DFT results

Within RPBE, a (112̄0)-oriented surface of Ba₅V₅O₁₄ (P3̄m1) (remark: on (11−20), C next to Ba and V, H to O) is found to have an energy of CH4's fragments side by side in RPBE of 0.10 eV.